Calculated properties

According to r2SCAN, Y6Sc7Te14 (space group R-3, #148) has a magnetic moment of 0.00 μB/formula unit. According to PBEsol, LaMgBi2 (space group P4/nmm) has a magnetic moment of 0.00 μB/formula unit.